Simulation summary

| formula | functional | valence offset (film less substrate) [eV] | conduction offset (film less substrate) [eV] |
|---|---|---|---|
| trigonal CaI2(0001) covered by rhombohedral YOF(0001) | r2SCAN+rVV10 with HSE06 band edges | -0.51 | 1.87 |